First-principles data

Calculations on orthorhombic Hg2BeSSe2 (#44) with LMBJ yield a mean electron mass of 0.13 electron masses.

With r²SCAN + spin-orbit coupling, we obtain for free holes in triclinic CaAs3 (#2) (remark: The undoped crystal's own electrons and holes change the coefficient by 10 μV/K or more up to 10¹⁹ per cm³ at 300 K, up to 10²⁰ at 600 K and up to 10²⁰ at 900 K, and the second set's often at heavier doping and lower temperature too. Those values, of which some even have their sign reversed, hang on the overlap, and on giving electrons and holes the same relaxation time. r2SCAN can close a real gap) a Seebeck coefficient at 600 K (doping 1e+18 per cm³) of 1 μV/K, a Seebeck coefficient at 600 K (doping 1e+19 per cm³) of 21 μV/K, a Seebeck coefficient at 600 K (doping 1e+20 per cm³) of 128 μV/K and a Seebeck coefficient at 600 K (doping 1e+21 per cm³) of 61 μV/K.

Calculations on tetragonal Ni6MnGe (#123) with r2SCAN yield a field gradient Vzz (Mn) of -0.57 ×10²¹ V/m², a field gradient's asymmetry (Mn) of 0.00, a quadrupole coupling size (Mn) of 4.52 MHz, a highest NQR line (Mn) of 1.36 MHz, a field gradient Vzz (Ge) of -0.81 ×10²¹ V/m² and a field gradient's asymmetry (Ge) of 0.00.

Calculations on cubic Al16Ru7Sc6 (#225) with r2SCAN yield a bulk modulus of 140 GPa.

With r2SCAN, we obtain for the 193Ir Mössbauer spectrum of tetragonal SnIr2LaP (#129) a mean isomer shift against Ir metal of -0.21 mm/s.

Calculations on rhombohedral AuCa2N (#166) with PBEsol (remark: doubtful) yield a static permittivity of 21.6.

With r2SCAN, we obtain for Ca2Mg12Ga7 (P-3) a states at the Fermi level per eV per atom of its element (Ca 3d) of 0.31, a states at the Fermi level per eV per atom of its element (Ga 4s) of 0.034 and a states at the Fermi level per eV per atom of its element (Ga 4p) of 0.71.

Calculations on triclinic FeV2P3O12 (#2) with r²SCAN+U yield a calculated least direct gap of 0.24 eV.

With r²SCAN+rVV10, we obtain for monoclinic ScTlLiCl5 (#15) a mean Bader charge (Li) of 0.90 e, a mean Bader charge (Tl) of 0.79 e, a mean Bader charge (Sc) of 2.03 e and a mean Bader charge (Cl) of -0.74 e.

With r2SCAN, we obtain for orthorhombic GaAu4Cu3 (#51) an energy of formation of -0.08 eV per atom.

Calculations on tetragonal RhZr5 (#123) with r2SCAN yield a unscreened plasma energy of free electrons of 4.34 eV, a least unscreened plasma energy over polarisations of 2.98 eV, a lowest plasmon of 16.57 eV, a plasmonic quality −ε1/ε2 at 633 nm of 0.15, a sunlight absorbed by an opaque piece of 36 % and a daylight through a 10 nm film of 22 %.

Calculations on YbAs (Fm-3m) with r2SCAN yield an interband ε2 (3 eV) of 4.6 and an interband ε2 (5 eV) of 6.7.